Simulation summary

- Mn3Fe5Co [Imm2]: PBEsol conventional cell volume (18 atoms) 193.4 Å³
- ordered HfS1.75Te0.25 [R3m]: PBEsol unit cell volume (hexagonal axes) 827.3 Å³, number of atoms in the cell 36
- HgGaSTe [P-3m1]: rVV10 unit cell volume 213.0 Å³, number of formula units Z 2
- cesium calcium bromide Cs2CaBr4 [I4/mmm]: r2SCAN+rVV10 unit cell volume 563.9 Å³, number of atoms in the cell 14